{"compound": "ZrFe₅P₃", "space_group": "No. 62", "method": "r2SCAN", "D(E_F) [per eV per atom]": 0.41}
{"compound": "SrFeN₃", "space_group": "No. 63", "method": "r2SCAN", "a-axis electron effective mass [m_e]": 0.57, "electron effective mass along the c axis [m_e]": 2.0, "effective mass of electrons along the crystallographic b axis [m_e]": 5.9}
{"compound": "HfZr₄TiSi₄", "space_group": "No. 83", "method": "r2SCAN", "N(E_F) including spin-orbit coupling [per eV per atom]": 0.57, "cohesive energy including spin-orbit coupling [eV per atom]": 6.06}
{"compound": "Ga₂GeO₅", "space_group": "No. 63", "system": "iron atom occupying a gallium lattice site (Fe_Ga)", "method": "r²SCAN with HSE06 band edges", "remark": "further charges may be stable", "(2+/+) defect level above the top of the valence band [eV]": 1.19, "(2+/+) defect level below the bottom of the conduction band [eV]": 3.36, "(+/0) defect level above the top of the valence band [eV]": 1.69, "(+/0) defect level below the bottom of the conduction band [eV]": 2.86, "(0/-) defect level above the top of the valence band [eV]": 4.03}
{"compound": "CrOs₂Rh₂", "space_group": "No. 166", "system": "double counting: fixed, bands: pbesol, kelvin: 600", "method": "PBEsol+DMFT at 600 K with a fixed double counting, paramagnetic", "paramagnetic DMFT band gap [eV]": 0.0, "local magnetic moment at long times in dynamical mean-field theory [μ_B]": 2.41, "instantaneous on-site magnetic moment m_inst (DMFT) [μ_B]": 3.07}
{"compound": "LiPbSb", "space_group": "No. 129", "method": "r²SCAN+rVV10", "formation energy relative to the convex hull [meV/atom]": 0.0, "cohesive energy E_c [eV per atom]": 2.87, "calculated density [g cm⁻³]": 7.30, "formation energy E_f calculated with spin–orbit coupling (SOC) [eV per atom]": -0.331}
{"compound": "LiNb₃O₈ (lithium triniobate)", "space_group": "No. 14", "system": "nitrogen atom occupying an oxygen lattice site (N_O)", "method": "r²SCAN, against HSE06's band edges", "photon energy ħω_max at the maximum of the defect emission band [eV]": 1.50, "classical barrier for nonradiative carrier capture [eV]": 0.49}
{"compound": "Ba2SnTe2F2", "space_group": "P-4m2", "method": "r²SCAN+rVV10", "number of electrons in occupied 5s states per Te atom": 1.8, "centroid of the occupied Te 5s PDOS (E_VBM = 0) [eV]": -10.63, "number of electrons in occupied 5p states per Te atom": 4.8, "centroid of the occupied Te 5p PDOS (E_VBM = 0) [eV]": -1.99, "number of electrons in occupied 2p states per F atom": 5.7, "centroid of the occupied F 2p PDOS (E_VBM = 0) [eV]": -5.62}
{"compound": "ZnSnF₆ (zinc hexafluorostannate)", "space_group": "No. 148", "system": "zinc antisite on the tin site (Zn_Sn)", "method": "r²SCAN with HSE06 band edges", "remark": "further charges may be stable", "(-/2-) defect level above the top of the valence band [eV]": 4.44, "(-/2-) defect level below the bottom of the conduction band [eV]": 1.92}
{"compound": "Fe₃NiAl₄(101) surface", "space_group": "No. 51", "method": "r2SCAN", "surface energy per unit area [J/m²]": 2.22}
{"compound": "LaFCl₂", "space_group": "No. 160", "system": "+0.5% uniaxial strain along [1-100]", "method": "vdW-DF2", "volume per atom [Å³ per atom]": 25.3}
{"compound": "Rb2ZrS4", "space_group": "Pbca", "method": "r²SCAN+rVV10", "density of states effective mass for electrons [m_e]": 11, "N_c at 300 K [per cm³]": 9.7e+20, "E_CB2 − E_CB1 [eV]": 0.00, "effective mass (holes) [m_e]": 1.6, "valence-band density-of-states effective mass [m_e]": 4.3, "N_v at 300 K [per cm³]": 2.2e+20}
{"compound": "TaW₂Ru", "space_group": "No. 12", "method": "r2SCAN", "formation enthalpy [eV per atom]": -0.02}
{"compound": "CuGaP", "space_group": "P-3m1", "method": "r²SCAN+rVV10", "calculated density [g cm⁻³]": 5.44, "energy relative to competing phases [meV/atom]": 228, "cohesive energy E_c [eV per atom]": 3.69, "N(E_F) [per eV per atom]": 0.15}
{"compound": "ScNiRhGe₃", "space_group": "No. 139", "method": "r2SCAN", "L* value": 78, "a*": 0.00, "CIELAB yellow-blue coordinate b*": 2, "CIELAB chroma": 2}
{"compound": "SrHfO₃(010) [Pnma] deposited on BaTiO₃(100) [P4mm]", "method": "r²SCAN+rVV10", "work of separation [J/m²]": 3.10, "shortest distance across the interface [angstrom]": 1.92, "potential step due to the interface dipole [eV]": -2.83}
{"compound": "Zn₂Si₂SbP₃", "space_group": "No. 5", "method": "strained cells' stresses (r²SCAN)", "longitudinal modulus used as AMSET input [GPa]": 151}
{"compound": "RbSr₂BiO₅", "space_group": "No. 14", "method": "r²SCAN+rVV10", "calculated density [g cm⁻³]": 5.79, "energy relative to competing phases [meV/atom]": 122, "cohesive energy E_c [eV per atom]": 4.44}
{"compound": "UAu₂Si₂", "space_group": "No. 139", "method": "r2SCAN", "formation energy relative to the convex hull [meV/atom]": 0.0, "cohesive energy E_c [eV per atom]": 4.72, "calculated density [g cm⁻³]": 12.21, "formation energy E_f calculated with spin–orbit coupling (SOC) [eV per atom]": -0.397}
{"compound": "Fe₃Co₅", "space_group": "No. 65", "method": "r2SCAN", "number of electrons in occupied 3d states per Fe atom": 6.7, "DOS-weighted average of E − E_F over occupied Fe 3d states [eV]": -3.42, "number of electrons in occupied 3d states per Co atom": 7.7, "DOS-weighted average of E − E_F over occupied Co 3d states [eV]": -3.11}
{"compound": "Ba₂AuSb₃", "space_group": "No. 69", "method": "r²SCAN+rVV10", "Ba 5d contribution to N(E_F) in states per eV per Ba atom": 0.17, "Au 5d contribution to N(E_F) in states per eV per Au atom": 0.047, "Sb 5s contribution to N(E_F) in states per eV per Sb atom": 0.055, "Sb 5p contribution to N(E_F) in states per eV per Sb atom": 0.38}
{"compound": "ScInSe₂", "space_group": "No. 160", "system": "holes", "method": "r²SCAN + spin-orbit coupling", "remark": "The undoped crystal's own electrons and holes change the coefficient by 10 μV/K or more up to 10¹⁹ per cm³ at 300 K, up to 10¹⁹ at 600 K and up to 10²⁰ at 900 K, and the second set's often at heavier doping and lower temperature too. Those values, of which some even have their sign reversed, hang on the gap, and on giving electrons and holes the same relaxation time. r2SCAN usually makes a gap too narrow. HSE06 gives these bands a gap of 0.36 eV", "S at carrier concentration 1e+18 cm⁻³ and T = 300 K [uV/K]": 28, "S at carrier concentration 1e+19 cm⁻³ and T = 300 K [uV/K]": 127, "S at carrier concentration 1e+20 cm⁻³ and T = 300 K [uV/K]": 41}
{"compound": "Y₅Ir₂O₁₂", "space_group": "No. 12", "method": "r2SCAN", "46 component of the elastic stiffness tensor in Voigt notation [GPa]": 5.0}
{"compound": "Ca₂Zn₂SiAs", "space_group": "No. 187", "method": "WC", "N(E) within ~0.2 eV of E_F [states/eV per atom]": 0.534}